First-principles data

tetragonal bismuth oxyiodide, at 300 K; r2SCAN+rVV10; median phonon mean free path for heat conduction: 17 nm; median group velocity of heat-carrying phonons: 1.7 km s⁻¹; median phonon lifetime (heat-carrying modes): 10 ps
TaCo [Pnma]; DFT (r2SCAN) (remark: The state that began with all its spins parallel has lost its moments, and lies 27 meV per spin above this order in r2SCAN, which is far less than parallel spins do in the model. So its spins don't follow the model, and none of these values can be relied on); Néel transition temperature: 304 K; magnetic transition temperature from mean-field theory (MFT): 388 K; Curie–Weiss temperature: -470 K; magnon bandwidth W: 339 meV; maximum magnon velocity: 130 km s⁻¹
NiCa2F6 [No. 136]; r2SCAN+U; Curie–Weiss temperature: -0.43 K
TaMg3N3 [No. 63], +1% biaxial strain in the (100) plane; DFT (r2SCAN); ΔE vs. the undeformed cell: 0.952 meV/atom; average in-plane normal stress (+ tensile, − compressive): 1.139 GPa
reznitskyite (VMgCaO4F); DFT (r2SCAN); mass-specific isochoric heat capacity at 298 K: 0.754 kJ/(kg K)
InCuHfMg [No. 44]; DFT-PBEsol; cell parameter a: 4.695 Å; b-axis lattice constant: 4.697 Å; lattice parameter c: 6.656 Å; ρ_calc: 8.625 g/cm^3; mean NN distance: 2.877 Å; average distance from In to its 8 nearest neighbors: 2.878 Å
Ga3InTe3S [No. 156]; PET-OMAD-S+D3(BJ) (machine-learned potential); elastic constant C44: 14.07 GPa; Poisson's ratio (Voigt–Reuss–Hill average): 0.261
Sn4NiCu [No. 123]; SevenNet-0 (machine-learned potential); elastic constant C44: 9.81 GPa; Poisson's ratio (Voigt–Reuss–Hill average): 0.400; vL (polycrystal): 3.277 km s⁻¹; transverse wave speed cT in a polycrystalline solid: 1.339 km s⁻¹; ΘD (elastic): 161.1 K
V2ZnCuO7 [No. 5], at 300 K; DFT (r2SCAN); median phonon mean free path for heat conduction: 15 nm; median group velocity of heat-carrying phonons: 2.3 km s⁻¹; median phonon lifetime (heat-carrying modes): 5.9 ps
2H-WS2 [P63/mmc], Ta on W's site next to a vacancy of W; hybrid DFT (HSE06); binding energy (EF at the VBM, energy cost of separating the pair): 0.30 eV; binding energy (EF at midgap, energy cost of separating the pair): -0.14 eV; binding energy (neutral pair from neutral constituents, energy cost of separating the pair): 0.30 eV
Cu4SrF12 [No. 204]; DFT (r2SCAN); principal EFG component Vzz at the Sr site: -2.15 ×10²¹ V/m²; electric field gradient asymmetry η at the strontium nucleus: 0.82; magnitude of the Sr quadrupole coupling constant: 15.9 MHz; highest nuclear quadrupole resonance frequency of strontium: 2.50 MHz; principal EFG component Vzz at the Cu site: -14.3 ×10²¹ V/m²; electric field gradient asymmetry η at the copper nucleus: 0.02
Rh6CaGe3Sb [No. 187]; DFT (r2SCAN); unscreened plasma energy of the conduction electrons: 3.19 eV; lowest bare plasma energy over all polarisations: 3.10 eV; lowest plasmon energy: 19.44 eV; quasi-static Q_LSPR (−ε1/ε2) at 633 nm: 0.05; solar absorptance of an opaque sample: 45 %; visible light transmittance of a 10 nm film: 25 %